When Cu3Ni4 (R3) is calculated with DFT (PBEsol), the unit cell volume (hexagonal axes, 21 atoms) is 225.2 Å³.
When TaNbSb2 (Imm2) is calculated with PET-MAD-S 1.6 (machine-learned potential), the cell volume V (8 atoms) is 171.1 Å³.
When YMoIBr5 (F222) is calculated with r2SCAN+rVV10, the conventional cell volume is 2733 Å³, the number of atoms in the cell is 64 and the volume per atom is 42.70 Å³.
When Zr2NbMoC4 (R3m) is calculated with DFT (r2SCAN), the unit cell volume (hexagonal axes) is 284.2 Å³ and the number of atoms in the cell is 24.
We ran r2SCAN+rVV10 on AlRu3Sb4 (R-3m) and found that its conventional cell volume (hexagonal axes) is 461.5 Å³ and its number of atoms in the cell is 24.
When TiV2O7 (P21/m) is calculated with r2SCAN+rVV10, the cell volume V (20 atoms) is 220.4 Å³.
We ran r2SCAN+rVV10 on Bi2RaTe4 (R-3m) and found that its unit-cell volume (hexagonal axes, 21 atoms) is 797.4 Å³ and its volume per atom is 37.97 Å³.
When Hf2Ti2C3 (C2/m) is calculated with DFT (r2SCAN), the conventional cell volume is 182.3 Å³ and the number of atoms in the cell is 14.
When perovskite NaSbO3 (Pnma) is calculated with hybrid DFT (HSE06), the cell volume is 225.2 Å³ and the number of formula units Z is 4.
When ReZrGdB6 (Pmma) is calculated with DFT (r2SCAN), the cell volume V (Z = 2) is 188.1 Å³ and the volume per atom is 10.45 Å³.
When Zn3Mg3S2Se4 (Cm) is calculated with vdW-DF2, the cell volume V is 606.5 Å³, the number of atoms in the cell is 24 and the volume per atom is 25.27 Å³.
We ran r2SCAN+D4 on C2O2N2S2 (C2/c) and found that its unit cell volume is 449.6 Å³ and its number of formula units Z is 4.
We ran DFT (r2SCAN) on AuBa2Cl2F3 (Cmme) and found that its volume of the conventional unit cell is 746.9 Å³ and its number of formula units Z is 4.
When Ni4Co (R-3m) is calculated with DFT (r2SCAN), the cell volume (hexagonal axes) is 158.3 Å³ and the number of formula units Z is 3.
We ran DFT (PBEsol) on RbSnH (P21/m) and found that its volume of the conventional unit cell (Z = 2) is 174.8 Å³ and its volume per atom is 29.14 Å³.
We ran PET-MAD-S 1.6 (machine-learned potential) on W3S8O (Cmmm) and found that its unit-cell volume is 618.8 Å³ and its number of atoms in the cell is 24.